r2SCAN+rVV10 run on Ba₂CuIO₂ (P2₁/m) finished: elastic stiffness constant C46 = -0.8 GPa
r²SCAN run on BaSrNi4Ge2 (P-6m2) finished: elastic stiffness constant C11 = 181 GPa, elastic stiffness constant C12 = 72.6 GPa, elastic stiffness constant C13 = 27.1 GPa, elastic stiffness constant C33 = 117 GPa, elastic stiffness constant C44 = 13.2 GPa
r2SCAN+rVV10 run on AgBi (P2₁/m) finished: elastic stiffness constant C44 = 14.6 GPa, elastic stiffness constant C55 = 12.9 GPa, elastic stiffness constant C66 = 36.6 GPa, elastic stiffness constant C15 = -0.3 GPa, elastic stiffness constant C25 = 0.0 GPa, elastic stiffness constant C35 = 0.1 GPa
r²SCAN run on Y3GaN (Cmcm) finished: elastic stiffness constant C44 = 59.8 GPa, elastic stiffness constant C55 = 61.1 GPa, elastic stiffness constant C66 = 61.6 GPa